Cu<sub>2</sub>ZnGa<sub>2</sub>Se<sub>5</sub> (space group Cm) was studied in PBEsol, where its lowest optical phonon at the zone centre (negative if imaginary) equals 47.56 cm⁻¹.
Within r²SCAN, CuAuGa<sub>2</sub> (space group Imm2) is found to have a width of hyperbolic range of 0.00 eV and a mean interband ε2 from 800 to 2500 nm of 38.
Within GAM, Au<sub>3</sub>PS<sub>4</sub> (space group P-43m) (remark: without LO-TO splitting) is found to have a highest zone-center phonon frequency of 470 cm⁻¹.
P42/nmc ZrO2(100) on Cc Cu2SiS3(010) was studied in r2SCAN+rVV10, where its work of separation equals 1.77 J/m², its shortest distance across equals 1.66 Å and its interface dipole equals -2.70 eV.
Within r²SCAN, CaZnSnF6 (space group P312) is found to have a refractive indices for light polarised (across c) of 1.639 and a refractive indices for light polarised (along c) of 1.634.
Within r²SCAN, Ta<sub>2</sub>Zn<sub>3</sub>Al<sub>14</sub>Ge (space group P4/nmm) is found to have a width of the hyperbolic range of photon energy of 0.00 eV, a chroma C* of 2, a lightness L* of 88, a redness a* of 1, a yellowness b* of 2 and a least plasma energy over polarisations of 1.74 eV.
Within r²SCAN, the 121Sb nuclear gamma resonance (NGR) spectrum of indium antimonate (InSbO<sub>4</sub>) (space group P2<sub>1</sub>/c) is found to have an isomer shift against InSb (Sb) of 8.29 mm/s, a quadrupole coupling (Sb) of -2.90 mm/s, a field gradient Vzz (Sb) of 6.62 ×10²¹ V/m² and a field gradient's asymmetry (Sb) of 0.35.
SrV2F12 (space group P-4m2) was studied in r2SCAN+rVV10, where its density equals 3.16 g/cm³.
P-type carriers in bismuth oxyselenide (Bi<sub>2</sub>O<sub>2</sub>Se) (space group C2/c) was studied in r2SCAN with spin–orbit coupling (remark: The undoped crystal's own electrons and holes change the coefficient by 10 μV/K or more up to 10¹⁸ per cm³ at 900 K, and the second set's often at heavier doping and lower temperature too. Those values hang on the gap, and on giving electrons and holes the same relaxation time. r2SCAN usually makes a gap too narrow. HSE06 gives these bands a gap of 1.41 eV), where its highest power factor over relaxation time (300 K) equals 30 ×10¹⁰ W/(m K² s), its highest power factor over relaxation time (600 K) equals 52 ×10¹⁰ W/(m K² s) and its highest power factor over relaxation time (900 K) equals 62 ×10¹⁰ W/(m K² s).
Within r2SCAN+rVV10, Rb<sub>2</sub>ErTmSe<sub>4</sub> (space group P2/m) (remark: 4f levels left out) is found to have an energy above hull of 0.0 meV/atom and a density of 5.83 g/cm³.
Within r2SCAN+rVV10, C4H7AgN2O3 (space group C222_1) is found to have an elastic constant (C11) of 122 GPa, an elastic constant (C12) of 21.9 GPa, an elastic constant (C13) of 16.8 GPa, an elastic constant (C22) of 32.6 GPa, an elastic constant (C23) of 19.6 GPa and an elastic constant (C33) of 51.6 GPa.
Fe<sub>Mo</sub> (site 1 of 2) in NbMo<sub>5</sub>Ir<sub>2</sub> (space group P-4m2) (1/20 substitution) was studied in r2SCAN+rVV10, where its density of states within about 0.4 eV of the Fermi level equals 0.950 states/eV per atom, its spin polarisation near the Fermi level equals -3.07 %, its net spin moment of the cell equals 2.763 μB and its largest spin moment on one atom equals 2.968 μB.
Within r2SCAN+U, La<sub>2</sub>MgGeO<sub>6</sub> (space group R-3) is found to have a density of 6.66 g/cm³ and an energy above competing phases of -22 meV/atom.
SrMg<sub>4</sub>Ag<sub>2</sub> (space group P4<sub>2</sub>/mnm) was studied in r²SCAN, where its formation energy equals -0.20 eV per atom.
Within r²SCAN, CuAg<sub>2</sub>In<sub>4</sub> (space group C2/m) is found to have a nearest neighbours (Cu–In) of 2.66 Å and a nearest neighbours (Cu–Ag) of 2.72 Å.
Within r²SCAN, LaBiO4 (space group C2/c) is found to have a bulk modulus of 122 GPa.
Within r²SCAN, CuAu<sub>5</sub>Si (space group P4/mmm) is found to have a formation energy of 0.01 eV per atom.
Within r²SCAN, F<sub>O</sub> in gallium-oxygen glass (40 at.% Ga and 60 at.% O) (mean across sites, Fermi energy at the valence band edge, with molecular F<sub>2</sub> and molecular O<sub>2</sub> as reference states) (remark: the same calculation in HSE06 failed its lab check; a learned potential made the glass; only 2 of 6 sites gave a value) is found to have a formation energy (charge 0) of 1.22 eV.
P-type carriers in BaAl<sub>2</sub>GeS<sub>6</sub> (space group P1) was studied in HSE06 with spin–orbit coupling, where its Seebeck coefficient at 900 K (doping 1e+18 per cm³) equals 786 μV/K, its Seebeck coefficient at 900 K (doping 1e+19 per cm³) equals 588 μV/K, its Seebeck coefficient at 900 K (doping 1e+20 per cm³) equals 390 μV/K and its Seebeck coefficient at 900 K (doping 1e+21 per cm³) equals 193 μV/K.
Li<sub>6</sub>S<sub>2</sub>Se (space group I4/mmm) ((001) biaxial strain, ε = -1.5%) was studied in r²SCAN, where its lattice constant a equals 4.030 Å, its lattice constant c equals 17.51 Å, its density equals 2.157 g/cm³, its mean distance to the nearest neighbour equals 2.474 Å, its shortest distance from S to its first shell of neighbours equals 2.466 Å and its longest distance from S to its first shell of neighbours equals 2.469 Å.
Within r²SCAN, LaAlSe<sub>2</sub> (space group Pmn2<sub>1</sub>) is found to have a lowest optical phonon at the zone centre (negative if imaginary) of 57.32 cm⁻¹.
Within r²SCAN, BaCaLa<sub>2</sub>Ni (space group P4/mmm) is found to have a mean Bader basin volume (Ba) of 41.6 Å³, a mean Bader basin volume (Ca) of 20.1 Å³, a mean Bader basin volume (La) of 44.4 Å³ and a mean Bader basin volume (Ni) of 37.2 Å³.
Na<sub>Hf</sub> in NASICON-type NaHf<sub>2</sub>(AsO<sub>4</sub>)<sub>3</sub> was studied in r2SCAN with HSE06 band edges (remark: further charges may be stable), where its unpaired electrons (charge 0) equals 1, its unpaired electrons (charge -1) equals 0.00, its unpaired electrons (charge -2) equals 1 and its unpaired electrons (charge -3) equals 0.00.
Within r²SCAN, Ca<sub>3</sub>ZnON<sub>2</sub> (space group P4/mmm) (600 K) is found to have a lattice thermal conductivity (a) of 4.4 W/(m K), a lattice thermal conductivity (b) of 4.4 W/(m K) and a lattice thermal conductivity (c) of 4.8 W/(m K).
Within r²SCAN, HfCuSn (space group P6<sub>3</sub>mc) is found to have a rms displacement along one axis at 0 K (Hf) of 0.031 Å, a rms displacement along one axis at 0 K (Cu) of 0.047 Å and a rms displacement along one axis at 0 K (Sn) of 0.034 Å.
Within r²SCAN, Mg<sub>5</sub>Au<sub>2</sub>Ga (space group Pbam) is found to have a mean Bader charge (Mg) of 1.53 e, a mean Bader charge (Au) of -2.70 e and a mean Bader charge (Ga) of -2.26 e.
Within r2SCAN+rVV10, K<sub>5</sub>OBr<sub>2</sub>Cl (space group Immm) is found to have a quadrupole coupling size (Br) of 4.46 MHz, a highest NQR line (Br) of 2.30 MHz, a field gradient Vzz (Cl) of 1.59 ×10²¹ V/m², a field gradient's asymmetry (Cl) of 0.22, a quadrupole coupling size (Cl) of 3.14 MHz and a highest NQR line (Cl) of 1.58 MHz.
IrSi3As2 (space group P1) was studied in r²SCAN, where its rms displacement along one axis at 0 K (Ir) equals 0.027 Å, its rms displacement along one axis at 0 K (Si) equals 0.046 Å and its rms displacement along one axis at 0 K (As) equals 0.037 Å.
Within r2SCAN+rVV10, AgBiSnS<sub>4</sub> (space group Imma) is found to have a bulk modulus of 64 GPa.
Within r²SCAN, YCoIr (space group Imma) is found to have a mean Bader charge (Y) of 1.63 e, a mean Bader charge (Co) of -0.16 e and a mean Bader charge (Ir) of -1.46 e.
Within r²SCAN, the (20-1) surface of KTeOF<sub>3</sub> (space group P2<sub>1</sub>) (half a plane of F termination above K, Te, half a plane of F and O<sub>2</sub>F<sub>2</sub>) is found to have a surface energy of 0.13 J/m².
Within r²SCAN, YScZr2As4 (space group P2/m) is found to have a volume of 21.3 Å³ per atom.